DFT results

crystal & space group & functional & result \\
\hline
MoNbSi2 & No. 166 & GGA-PBEsol & unit-cell volume (hexagonal axes, Z = 3) 190.5 Å³ \\
Mn2FeCo & No. 38 & GGA-PBEsol & unit-cell volume 161.4 Å³; number of formula units Z 4 \\
Si2C3 & No. 119 & TM & cell volume V 186.8 Å³; number of formula units Z 4; volume per atom 9.338 Å³ \\
Sc2TiPt3 & No. 71 & HSE06 & cell volume V (12 atoms) 209.5 Å³ \\